Calculations on RuWCN (I4_1md) with PBEsol+DMFT yield a γ_el of 6.140 mJ/(mol K²).
With PBEsol+DMFT, we obtain for HfTi2Te6 (P-31m) a γ_el of 10.215 mJ/(mol K²).